With a learned potential, at 300 K with vibrations, on a structure that the potential relaxed and DFT didn't, we obtain for Hf4Al3 (P6/mmm) a finite-temperature volume V at 300 K (MLIP, vibrations included) of 19.19 Å³/atom.